According to r²SCAN, tetragonal calcium yttrium cobalt phosphide CaYCo₄P₄ (P4/mmm, no. 123) has a K_0 of 130 GPa.

At the r2SCAN+U level, cubic copper magnesium manganese oxide Cu₃MgMn₄O₁₂ (Im3̄, no. 204) shows a K_0 of 225 GPa.

At the r²SCAN level, rhombohedral lutetium bismuth oxide LuBiO₃ (R3c, no. 161) shows a K_0 of 59 GPa.

At the r²SCAN level, orthorhombic CaPdIn intermetallic (Pnma, no. 62) shows a K_0 of 68 GPa.

At the r²SCAN level, rhombohedral potassium calcium lead chloride KCa₃Pb₃Cl₁₃ (R3, no. 146) shows a K_0 of 28 GPa.

At the r²SCAN level, orthorhombic Sc₅O₃N₃ (Cmcm, no. 63) shows a K_0 of 192 GPa.

At the r²SCAN level, triclinic CaB₄O₆F₂ (P1̄, no. 2) shows a K_0 of 51 GPa.

At the r2SCAN+rVV10 level, monoclinic scandium indium telluride Sc₃In₂Te₆ (C2/m, no. 12) shows a K_0 of 36 GPa.

According to r2SCAN+rVV10, hexagonal calcium indium antimonide CaIn₂Sb₂ (P6₃/mmc, no. 194) has a K_0 of 44 GPa.

At the PET-OMAD-S (machine-learned potential) level, tetragonal CuGeAs₂ (I4̄2d, no. 122) shows a K_0 of 74 GPa.

According to r2SCAN+U, orthorhombic FeAsO₄ (Pnma, no. 62) has a K_0 of 94 GPa.

According to r²SCAN, hexagonal Ni₅CuZn₃ intermetallic (P6̄2m, no. 189) has a K_0 of 175 GPa.

At the r²SCAN level, monoclinic scandium tungsten carbide Sc₂WC₂ (C2/c, no. 15) shows a K_0 of 158 GPa.

According to r²SCAN, tetragonal hafnium titanium copper nitride HfTi₂CuN (P4/mmm, no. 123) has a K_0 of 173 GPa.

According to r2SCAN+rVV10, Ni2CrSe6 (C2/m) has a K_0 of 47 GPa.

At the r2SCAN+rVV10 level, tetragonal barium platinum selenide Ba₅PtSe₄ (I4/mmm, no. 139) shows a K_0 of 41 GPa.